Calculated properties

magnesium aluminate spinel
functional: PBE+D3
static k value: 8.3
lab value: static permittivity 8.4 (spinel, single crystal, 100 Hz to 100 kHz)

amorphous Ta59Al41 oxide
functional: r2SCAN+rVV10
remark: a learned potential made the glass
dens.: 6.26 g/cm3

1T'-MoTe$_2$(001)/cubic SrTiO$_3$(110)
functional: r2SCAN+rVV10
shortest distance across the interface: 2.95 Å
interface dipole: -0.04 eV

orthorhombic RhMnSe$_2$ (Pmm2, No. 25), at 300 K
functional: r2SCAN+rVV10
median heat-carrier MFP: 24 nm
median velocity of the phonons responsible for heat conduction: 1.8 km s⁻¹
median τ$_{ph}$ (heat carriers): 14 ps